r²SCAN predicts that orthorhombic TaNb<sub>6</sub>Ru<sub>5</sub> (Cmmm) has a cohesive energy per atom with spin-orbit coupling (SOC) of 6.59 eV per atom.
r2SCAN+rVV10 gives triclinic TaP<sub>4</sub>S<sub>4</sub>Cl<sub>5</sub> (P-1) a cohesive energy per atom with spin-orbit coupling (SOC) of 3.71 eV per atom.